Q: What does DFT-r2SCAN give for Bi1 La1 Pd2 [Pmmn]?
A: The optical absorption per unit volume of a small spherical particle in water between 400 and 700 nm is 17 μm²/μm³ and the optical absorption per unit volume of a small spherical particle in water between 700 and 1350 nm is 5.5 μm²/μm³.

Task: estimate the HSE06 + spin-orbit coupling result for holes in LaMoO5 [P21/c] (remark: The holes are so heavy that they may hop rather than move in bands, which the calculation assumes).
Answer: maximum power factor divided by relaxation time at room temperature 3.4 ×10¹⁰ W/(m K² s), maximum power factor divided by relaxation time at 600 K 2.0 ×10¹⁰ W/(m K² s) and maximum power factor divided by relaxation time at 900 K 1.4 ×10¹⁰ W/(m K² s)

Task: estimate the DFT-r2SCAN result for La2 Rh4 Sc1 Sn3 [P-4m2].
Answer: Vzz(La) 5.13 ×10²¹ V/m², asymmetry parameter of the electric field gradient at La 0.70, modulus of the lanthanum nuclear quadrupole coupling e²Qq/h 25.5 MHz, frequency of the uppermost La NQR line 5.19 MHz, Vzz(Sc) 2.76 ×10²¹ V/m² and asymmetry parameter of the electric field gradient at Sc 0.00

Task: estimate the DFT-r2SCAN result for Li1 Mn1 O6 Pb2 [R3].
Answer: ωp 1.29 eV, Fermi-surface rms average of vF 2.76 ×10⁵ m/s, ρ·λ 85.4 ×10⁻¹⁶ Ω m², min. plasma freq. 1.15 eV, maximum Drude plasma frequency 1.53 eV and ρλ along the most favorable axis 60.3 ×10⁻¹⁶ Ω m²